Calculated properties

TiNbO4 (Pmma) | N12 | net moment: 0.47 μB/formula unit
K3Co3GeO8 (P-4) | r2SCAN+U (remark: the magnetic order is undecided) | net moment: 4.00 μB/formula unit
TlInS (P31m) | vdW-DF3-opt2 | net moment: 0.00 μB/formula unit
orthorhombic AgHg₂BS₄ (Pmn2₁) | r2SCAN+rVV10 | net moment: 0.00 μB/formula unit
InSnBi (I41md) | PBEsol | net moment: 0.00 μB/formula unit
Sc2TiN3 (P-3m1) | PBEsol | net moment: 0.00 μB/formula unit
monoclinic NaBaBS₃ (C2/m) | r2SCAN+rVV10 | net moment: 0.00 μB/formula unit
orthorhombic Na₃GaSiO₅ (Pna2₁) | r2SCAN | net moment: 0.00 μB/formula unit
YInSe2 (R-3m) | r2SCAN+rVV10 | net moment: 0.00 μB/formula unit
Co5PdNi2 (R3m) | r2SCAN (remark: another spin order may be lower) | net moment: 11.06 μB/formula unit
spinel Zn₂SiO₄ | r2SCAN | net moment: 0.00 μB/formula unit
tetragonal HfV₂ (I4₁/amd) | r2SCAN | net moment: 0.00 μB/formula unit